Mn<sub>2</sub>CuF<sub>6</sub> (space group Cmc2<sub>1</sub>, orthorhombic) by r2SCAN+U => unit cell volume 413.3 Å³, number of atoms in the cell 36